{"formula": "La4GaTe3", "sg": "P2/c", "xc": "r2SCAN+rVV10", "enthalpy of formation [eV atom⁻¹]": -1.57}